formula, space group, case, theory, remark, result
tin lead silicide Sn2PbSi, P3m1, -, LDA, -, lowest Γ-point phonon frequency excluding acoustic modes (imaginary reported as negative) 25.77 1/cm
Ge6S2SeTe3, Cm, -, r2SCAN, doubtful: it relaxed to a cell whose proportions differ from the given one's by over 8%, lowest Γ-point phonon frequency excluding acoustic modes (imaginary reported as negative) 37.20 1/cm; average ε∞ 20.20; long-wavelength refractive index n∞ averaged over polarisation directions 4.495
tantalum zirconium titanium nitride Ta3ZrTi2N6, P4/mmm, -, PET-OMat-S (machine-learned potential), -, lowest Γ-point phonon frequency excluding acoustic modes (imaginary reported as negative) 15.24 1/cm
Co-Ni-Ag-Ir compound CoNiAgIr, Pmm2, uniaxial [010] strain of +0.5%, PBEsol, -, lowest Γ-point phonon frequency excluding acoustic modes (imaginary reported as negative) 106.2 1/cm
Mg-Ag-Zn compound Mg6AgZn, I4/mmm, -, PBEsol, -, lowest Γ-point phonon frequency excluding acoustic modes (imaginary reported as negative) 59.09 1/cm; phonon contribution to the basal-plane electrical resistivity at room temperature 6.428 μΩ·cm; phonon-limited resistivity along the c axis at room temperature 6.753 μΩ·cm; e-ph coupling constant 0.358; mean free path le of conduction electrons at room temperature 15.11 nm
aluminum niobium oxide Al3NbO7, Pnma, -, MACE-MPA-0+D3(BJ) (machine-learned potential), -, lowest Γ-point phonon frequency excluding acoustic modes (imaginary reported as negative) -47.14 1/cm
ramsdellite TiO2, Pnma, -, rigid-ion Morse (force field), -, lowest Γ-point phonon frequency excluding acoustic modes (imaginary reported as negative) 62.98 1/cm
Ti-Zn-Al compound Ti3Zn2Al, P4/mmm, -, HSE06, -, lowest Γ-point phonon frequency excluding acoustic modes (imaginary reported as negative) 113.0 1/cm
rhombohedral graphite (C), R-3m, -, rev-vdW-DF2, -, lowest Γ-point phonon frequency excluding acoustic modes (imaginary reported as negative) 854.3 1/cm
Ni-Au-Bi compound NiAuBi3, P21/m, "+4.5% shear, axes [010] and [001]", r2SCAN, -, lowest Γ-point phonon frequency excluding acoustic modes (imaginary reported as negative) 25.49 1/cm
Nb6Pt3CuNi2, C2/m, at 10 GPa, PET-OMAD-S (machine-learned potential), -, lowest Γ-point phonon frequency excluding acoustic modes (imaginary reported as negative) 96.55 1/cm
Ag2CaGeS4, I222, "uniaxial strain ∥ [100]: +1.5%, transverse dimensions constant", SevenNet-0 (machine-learned potential), -, lowest Γ-point phonon frequency excluding acoustic modes (imaginary reported as negative) 47.65 1/cm
tantalum cobalt germanide TaCoGe, P4/nmm, -, HSE06, -, lowest Γ-point phonon frequency excluding acoustic modes (imaginary reported as negative) 92.26 1/cm
TaNb2MoP4, P3m1, -, PBEsol, -, lowest Γ-point phonon frequency excluding acoustic modes (imaginary reported as negative) 116.9 1/cm; phonon contribution to the basal-plane electrical resistivity at room temperature 26.67 μΩ·cm; phonon-limited resistivity along the c axis at room temperature 24.97 μΩ·cm; e-ph coupling constant 0.210; mean free path le of conduction electrons at room temperature 10.56 nm
orthorhombic Br3CsPb, Pnma, uniaxial [001] strain of +0.8%, PBEsol, -, lowest Γ-point phonon frequency excluding acoustic modes (imaginary reported as negative) 18.36 1/cm; average ε∞ 4.073; long-wavelength refractive index n∞ averaged over polarisation directions 2.018
strontium mercury copper arsenide SrHgCu2As2, P-3m1, -, HSE06, -, lowest Γ-point phonon frequency excluding acoustic modes (imaginary reported as negative) 58.24 1/cm
Ta2RhPd, P4/mmm, -, PBEsol, -, lowest Γ-point phonon frequency excluding acoustic modes (imaginary reported as negative) 102.1 1/cm; phonon contribution to the basal-plane electrical resistivity at room temperature 18.63 μΩ·cm; phonon-limited resistivity along the c axis at room temperature 18.37 μΩ·cm; e-ph coupling constant 0.623; mean free path le of conduction electrons at room temperature 4.555 nm
aluminum ruthenium boride AlRu2B2, P4/mbm, -, PBEsol, -, lowest Γ-point phonon frequency excluding acoustic modes (imaginary reported as negative) 95.18 1/cm
Y-Sc-Cu-Ag compound YScCuAg, P4mm, -, PBEsol, -, lowest Γ-point phonon frequency excluding acoustic modes (imaginary reported as negative) 98.87 1/cm; phonon-limited resistivity along the c axis at room temperature 41.66 μΩ·cm; e-ph coupling constant 0.394; mean free path le of conduction electrons at room temperature 4.942 nm
Pd-Sn compound PdSn2, I4/mcm, -, HSE06, -, lowest Γ-point phonon frequency excluding acoustic modes (imaginary reported as negative) 62.59 1/cm
AlSbTeZn, R3m, -, r2SCAN, -, lowest Γ-point phonon frequency excluding acoustic modes (imaginary reported as negative) 48.39 1/cm; average ε∞ 9.059; long-wavelength refractive index n∞ averaged over polarisation directions 3.010
strontium lead selenide Sr3PbSe4, P4/mmm, biaxially strained by -0.5% in the (001) plane, PBEsol, -, lowest Γ-point phonon frequency excluding acoustic modes (imaginary reported as negative) 35.91 1/cm
As2CdP2Sr4Zn, Pm, -, r2SCAN, -, lowest Γ-point phonon frequency excluding acoustic modes (imaginary reported as negative) 49.64 1/cm
CaAuO2, C2/m, -, PBEsol, -, "lowest Γ-point phonon frequency excluding acoustic modes (imaginary reported as negative) 76.14 1/cm; average ε∞ 7.963; Tr(κL)/3 at room temperature 5.823 W/(m K); isotopically pure lattice thermal conductivity κ_pure at room temperature, averaged over x, y and z 5.846 W/(m K); long-wavelength refractive index n∞ averaged over polarisation directions 2.822"
cadmium indium oxide Cd7In3O2, Cmmm, -, MACE-MPA-0 (machine-learned potential), -, lowest Γ-point phonon frequency excluding acoustic modes (imaginary reported as negative) -161.0 1/cm
ScB2C2, I4/mcm, -, PBEsol, -, lowest Γ-point phonon frequency excluding acoustic modes (imaginary reported as negative) 188.4 1/cm; phonon contribution to the basal-plane electrical resistivity at room temperature 19.80 μΩ·cm; phonon-limited resistivity along the c axis at room temperature 17.57 μΩ·cm; e-ph coupling constant 0.605; mean free path le of conduction electrons at room temperature 6.994 nm
Mg4SnZnO6, C2/m, -, PBEsol, -, lowest Γ-point phonon frequency excluding acoustic modes (imaginary reported as negative) -84.37 1/cm; average ε∞ 5.384; long-wavelength refractive index n∞ averaged over polarisation directions 2.320
Mg3Zn2O5, R-3m, -, PBEsol, -, "lowest Γ-point phonon frequency excluding acoustic modes (imaginary reported as negative) 91.58 1/cm; average ε∞ 3.841; Tr(κL)/3 at room temperature 9.493 W/(m K); phonon thermal conductivity perpendicular to the c-axis at room temperature 11.11 W/(m K); lattice thermal conductivity in the c direction at room temperature 6.269 W/(m K); isotopically pure lattice thermal conductivity κ_pure at room temperature, averaged over x, y and z 9.741 W/(m K)"
In2SSiTe2, P3m1, -, PBEsol, doubtful: it relaxed to a cell whose proportions differ from the given one's by over 8%, lowest Γ-point phonon frequency excluding acoustic modes (imaginary reported as negative) 48.77 1/cm
cesium lithium gold fluoride CsLiAu2F8, Imm2, -, r2SCAN, -, lowest Γ-point phonon frequency excluding acoustic modes (imaginary reported as negative) -211.3 1/cm; average ε∞ 2.356; long-wavelength refractive index n∞ averaged over polarisation directions 1.535
Br2CdClRb, P21/m, "ε_biax = +1.5% in the (001) plane, all other strains zero", PBEsol, -, lowest Γ-point phonon frequency excluding acoustic modes (imaginary reported as negative) 35.13 1/cm; average ε∞ 3.286; long-wavelength refractive index n∞ averaged over polarisation directions 1.813
AuPbBi, P3m1, on the lattice of AuSnBi, HSE06, -, lowest Γ-point phonon frequency excluding acoustic modes (imaginary reported as negative) 78.26 1/cm